Simulation summary

## Bi₂Sb₂Te(01-15) in R-3m, #166
r2SCAN+rVV10 results
work function φ: 4.2 eV